Task: estimate the r2SCAN with HSE06 band edges result for interstitial hydrogen (Hᵢ) in coesite (silicon(IV) oxide).
Answer: (+1/-1) CTL above the VBM 4.96 eV and (+1/-1) CTL below the CBM 2.74 eV

Q: What does r2SCAN+rVV10 give for monoclinic C₄H₁₄N₂O₆P₂Zn₂ (space group No. 14)?
A: The electron density-of-states effective mass is 2.1 m_0, the conduction band effective density of states N_c at room temperature is 7.7e+19 cm^-3, the energy offset of the second conduction band from the first is 0.77 eV, the m_h* is 9.4 m_0, the DOS effective mass m*_DOS (holes) is 9.1 m_0 and the effective density of states for holes at room temperature is 6.9e+20 cm^-3.

Q: What does MACE-MPA-0+D3(BJ) (machine-learned potential) give for Sr4AsBiO (space group I4mm)?
A: The single-crystal elastic constant C44 is 21.45 GPa, the polycrystalline Poisson's ratio ν (Hill average) is 0.251, the longitudinal acoustic velocity (polycrystalline average) is 3.840 km/s, the transverse elastic wave velocity in the polycrystal is 2.214 km/s and the Θ_D (elastic) is 238.1 K.

Task: estimate the r2SCAN result for Y(SeO4)F (space group C2/m) (at 300 K).
Answer: median speed of heat-carrying phonons 2.7 km/s

Q: What does r2SCAN give for a (0 0 1)-oriented monoclinic SrSiS₃ surface (space group No. 12) (terminated by SrS₃ over 2 Si, from the bulk band edges)?
A: The E_vac − E_VBM is 5.3 eV.

Task: estimate the r2SCAN result for a (0 0 1)-oriented orthorhombic LaRhGe₂ surface (space group No. 63) (terminated by LaRhGe₂ over LaRhGe₂).
Answer: displacement of surface lanthanum atoms away from the middle of the slab -0.17 Å and displacement of surface rhodium atoms away from the middle of the slab -0.04 Å

Task: estimate the r2SCAN result for orthorhombic Mg₅Ga₆ (space group No. 65).
Answer: 4s-projected electron count per Ga site in the occupied bands 1.3, centroid of the occupied Ga 4s PDOS (E_F = 0) -6.69 eV, 4p-projected electron count per Ga site in the occupied bands 2.9 and centroid of the occupied Ga 4p PDOS (E_F = 0) -3.01 eV

Q: What does r2SCAN give for tetragonal Zn₂GaSiAs₄ (space group No. 121)?
A: The average Bader charge of Zn is 0.55 e, the average Bader charge of Ga is 0.74 e, the average Bader charge of Si is 1.30 e and the average Bader charge of As is -0.79 e.

Q: What does HSE06+D3 give for MoF6 (space group P-31m) (at 1 GPa)?
A: The relative volume change is -8.371 %.

Q: What does r2SCAN give for orthorhombic CaO₃ (space group No. 41)?
A: The rate of change of the band gap with pressure is -3.9 meV/GPa, the computed dE_g/d ln V is 0.31 eV, the computed rate of change of the minimum vertical gap with the natural logarithm of volume is 0.31 eV and the K is 79.2 GPa.

Q: What does r2SCAN give for Cu5AgAu4 (space group P4/mmm)?
A: The free-carrier plasma frequency is 8.14 eV, the RMS Fermi velocity is 11.5 ×10⁵ m/s, the electrical resistivity times electron MFP is 8.71 ×10⁻¹⁶ Ω m², the minimum plasma frequency is 7.98 eV, the ħω_p (max) is 8.22 eV and the product of resistivity and electron mean free path along the most favourable axis is 8.24 ×10⁻¹⁶ Ω m².

Q: What does r2SCAN with HSE06 band edges give for K on Ba's site in Ba5Si2N6 (space group P212121) (site 4a at 0.17 0.74 0.23) (remark: further charges may be stable)?
A: The (0/-1) CTL above the VBM is 0.56 eV and the (0/-1) CTL below the CBM is 1.91 eV.